{"formula": "Sc₂ZnZr₂", "sg": "I4/mmm", "xc": "r2SCAN", "R at λ = 450 nm [%]": 50, "R at λ = 550 nm [%]": 48, "R at λ = 633 nm [%]": 58, "R at λ = 650 nm [%]": 60}
{"formula": "Au₄La₃Zn₄", "sg": "Immm", "xc": "r2SCAN", "R at λ = 450 nm [%]": 53, "R at λ = 550 nm [%]": 60, "R at λ = 633 nm [%]": 63, "R at λ = 650 nm [%]": 63}
{"formula": "cubic perovskite O₃PbV", "xc": "r2SCAN+U", "R at λ = 450 nm [%]": 27, "R at λ = 550 nm [%]": 24, "R at λ = 633 nm [%]": 22, "R at λ = 650 nm [%]": 21}
{"formula": "SrCu4Au8", "sg": "I4/mmm", "xc": "r2SCAN", "R at λ = 450 nm [%]": 51, "R at λ = 550 nm [%]": 61, "R at λ = 633 nm [%]": 70, "R at λ = 650 nm [%]": 72}